Simulation summary

At the rev-vdW-DF2 level, Fe3SSe2 (P4/nmm) shows a net moment per formula unit of 0.08 μB.
At the DFT-r2SCAN level, BaYb2As2 (barium ytterbium arsenide) (P-3m1) shows a net moment per formula unit of 0.00 μB.